First-principles data

* K₄GeSe₄ (P4̄3n), Sb-for-Ge substitution, site 6c at 0.25 0.5 0, in the growth that favours it most: r2SCAN+rVV10 with HSE06 band edges defect formation energy of the +1 charge state for EF at the valence band edge -0.71 eV, defect formation energy of the 0 charge state for EF at the valence band edge 0.87 eV, defect formation energy of the -1 charge state for EF at the valence band edge 3.20 eV
* Fm-3m NiO(100) on I-42d AgAlS2(101): r2SCAN+rVV10 ideal work of separation 1.26 J m⁻², shortest nearest-neighbour distance across the interface 1.81 Å, interface dipole Δ -1.77 eV
* alpha-PbO2-type magnesium fluoride: r²SCAN hole effective mass along the a axis 4.0 mₑ, hole mass along the b-axis 12 mₑ, effective mass of holes in the c direction 14 mₑ
* Sc4RuRh2 (R-3m): r²SCAN ΔEf -0.75 eV atom⁻¹
* CaYIn₂Te₄ (P2/m): r2SCAN+rVV10 real part of the dielectric function at 633 nm 12, optical dielectric constant (imaginary part, 633 nm) 5.2
* Bi6HgO4(AsO4)4 (P-1): r²SCAN n(Bi 6s) per atom summed over filled states 1.8, occupied Bi 6s band center relative to the valence band maximum -7.77 eV, n(Bi 6p) per atom summed over filled states 1.3, occupied Bi 6p band center relative to the valence band maximum -3.39 eV, n(Hg 5d) per atom summed over filled states 9.9, occupied Hg 5d band center relative to the valence band maximum -4.82 eV
* KPbPdF₆ (Imma): r²SCAN c-axis electron effective mass 1.2 mₑ, effective electron mass in the a direction 2.0 mₑ
* SrCuO₂(O₂) (P1̄): r²SCAN C44 25.4 GPa, C55 35.7 GPa, C66 38.1 GPa, C14 3.5 GPa, C15 1.8 GPa, C16 10.7 GPa
* non-crystalline Zr₆₆.₇Ni₃₃.₃: r²SCAN (remark: a learned potential made the glass) mass per unit volume 7.09 g/cm3
* Ca₄GeI₅ (C2/m): r2SCAN+rVV10 closest Ca–Ge contact distance 2.98 Å, closest Ca–I contact distance 3.10 Å
* K₂SnF₆·H₂O (Fddd): r²SCAN energy above the convex hull 42 meV per atom, cohesive energy of the solid 3.94 eV atom⁻¹, theoretical density 3.03 g/cm3, formation energy E_f calculated with spin–orbit coupling (SOC) -2.459 eV atom⁻¹ [experiment: K2SnF6(H2O) (α (monoclinic)): density 3.053 g/cm³ (single crystal, specific gravity)]
* BaBiP (Cmcm): r2SCAN+rVV10 average Bader volume per Ba atom 28.3 Å^3, average Bader volume per Bi atom 38.5 Å^3, average Bader volume per P atom 28.8 Å^3